## cubic chromium diselenide in No. 205
DFT (PBEsol) results
remark: another spin order may be lower
magnetic moment: 2.10 μB/formula unit

## Pu2AsP in P4/mmm
HSE06 hybrid DFT results
remark: another spin order may be lower
total magnetization: 9.95 μB per formula unit

## orthorhombic CrRuP in No. 62
LMBJ results
total magnetic moment: 0.00 μB per formula unit

## cubic Cu3O4 in No. 223
r²SCAN+U results
remark: the magnetic order is undecided
magnetic moment: 0.10 μB per formula unit

## tetragonal Ag2MnGeTe4 in No. 121
r²SCAN+rVV10 results
magnetic moment: 0.00 μB per formula unit

## monoclinic Mn2SiGe in No. 4
DFT-LDA results
net moment per formula unit: 1.78 μB

## tetragonal Lu4BiP3 in No. 139
r²SCAN+rVV10 results
magnetic moment per formula unit: 0.00 μB

## Lu3IrSiTe2 in R3m
r2SCAN meta-GGA results
magnetic moment: 0.00 μB per formula unit

## Fe3GaAs in P-6m2
r2SCAN meta-GGA results
magnetic moment per formula unit: 7.42 μB

## monoclinic Li3BiBr6 in No. 5
r²SCAN+rVV10 results
total magnetic moment per formula unit: 0.00 μB

## orthorhombic AgGaMnO4 in No. 63
r2SCAN meta-GGA results
remark: another spin order may be lower
magnetic moment: 3.00 μB per formula unit

## hexagonal Hg3AsS4Br in No. 186
r²SCAN+D4 results
total magnetic moment per formula unit: 0.00 μB

## tetragonal Mn4VFeGe2N2 in No. 97
LAK results
remark: doubtful; another spin order may be lower
total spin moment: 15.34 μB per formula unit

## hexagonal Ta3NbS6 in No. 182
r2SCAN meta-GGA results
net moment per formula unit: 0.00 μB

## L12 Ni3Pt
AM05 results
magnetic moment: 2.31 μB/formula unit

## tetragonal NiVReO6 in No. 102
r2SCAN meta-GGA results
total magnetic moment: 0.00 μB per formula unit